First-principles data

Crystal	Space group	Functional	Enthalpy of formation [eV per atom]
Cu3Al20Sb21	P1	DFT (r2SCAN)	-0.20